Compound	Space group	System	Method	Result	experiment
SrMnInH6	F-43m, cubic	-	r²SCAN	V/N 9.6 Å3/atom	-
LiHgInPb	P2/m	no spin	r²SCAN	D_calc 9.08 g/cc; cohesive energy 1.94 eV per atom; DOS at E_F 0.40 per eV per atom	-
LaAu2Sn	R-3m, rhombohedral	-	r²SCAN	shear modulus 21.8 GPa; E 60 GPa	-
Li2Mg2Mn3As4	I-42m, tetragonal	-	r²SCAN+rVV10	maximum local moment m_max 4.21 μ_B; net magnetization 0.00 T; magnetic energy difference ΔE = E_other − E_FM (lowest-energy other order) -277 meV per magnetic atom	-
CaAs2O6	P-31m, trigonal	-	r²SCAN, of the electrons alone	refraction index 1.830; linear birefringence 0.171	refractive index 1.629 (at 589 nm, least principal value)
MgPb2S2Se	I4/mmm, tetragonal	-	PET-OMAD-S (machine-learned potential)	lowest optical phonon frequency at Γ (imaginary shown as negative) 33.20 1/cm	-
K4CoO2I	Immm, orthorhombic	-	r²SCAN	maximum local moment m_max 1.91 μ_B; net magnetization 0.00 T; abs((N_↑ − N_↓)/(N_↑ + N_↓)) at E_F 0.0 %; magnetic energy difference ΔE = E_other − E_FM (lowest-energy other order) -10 meV per magnetic atom	-
TiMo	Pm-3m, cubic	-	GGA-PBE	E_form -0.04 eV per atom	-
ordered Ta0.5Nb0.5Mo	Fm-3m, cubic	-	PET-MAD-S 1.6 (machine-learned potential)	bulk modulus 160 GPa	-
C15 CaPd2	Fd-3m	-	r²SCAN	total magnetic moment per atom 0.00 μ_B/atom	-
L21 CuAuZn2	-	-	r²SCAN	E_form -0.16 eV per atom	-
Mn2OCl2	I-4m2, tetragonal	-	a test of r²SCAN+U+rVV10's magnetic order (no splitting calculated)	average altermagnetic spin splitting (HSE06) 0.000 eV	-